DFT results

r²SCAN+SOC predicts that orthorhombic FeCoAlB₂ in Amm2, orthorhombic has a magnetic hardness parameter κ of 1.15, a theoretical maximum energy product of 64 kJ/m³ and a spin magnetization of 0.57 T. r²SCAN+SOC predicts that tetragonal Ni₁₄GaSb in P4/mmm, tetragonal has a magnetic hardness parameter κ of 0.80, a theoretical maximum energy product of 50 kJ/m³ and a spin magnetization of 0.50 T.